Simulation summary

When rhombohedral uranium tungsten oxide UWO<sub>6</sub> in R-3 is calculated with r²SCAN+U, the unit cell volume (hexagonal axes) is 357.1 Å³ and the number of formula units Z is 3.